According to M06-SX, Nb6TeS (Pm-3) (remark: doubtful: it includes the strain energy of another functional's geometry) has a mixing energy relative to Nb<sub>3</sub>Te and Nb<sub>3</sub>S in the Pm-3n structure of 52.39 meV per atom.